{"compound": "amorphous Al₂O₃/GaSb(001)", "method": "r2SCAN with hybrid band edges", "remark": "a learned potential made the glass; this method failed its lab check", "valence band offset of GaSb with respect to Al₂O₃ [eV]": 4.73, "Ec(Al₂O₃) − Ev(GaSb) [eV]": 2.39}
{"compound": "amorphous Al0.8Si0.2O0.36N0.83 on GaN", "method": "r2SCAN with hybrid band edges", "remark": "a learned potential made the glass", "valence band offset of GaN with respect to Al₀.₈Si₀.₂O₀.₃₆N₀.₈₃ [eV]": -0.397}